First-principles data

thallium samarium sulfide (TlSmS2) [R-3m, rhombohedral], temp. 300 K | r2SCAN+rVV10 | cubic anharmonic force as a percentage of the harmonic force at classical thermal displacements 21 | percent 4-phonon contribution to τ⁻¹ of heat-carrying phonons 20 | percentage contribution of tunneling to thermal conductivity 4
SrMnOSe [P2_1/m, monoclinic], temp. 300 K | r²SCAN | cubic anharmonic force as a percentage of the harmonic force at classical thermal displacements 22 | percent 4-phonon contribution to τ⁻¹ of heat-carrying phonons 15 | percentage contribution of tunneling to thermal conductivity 3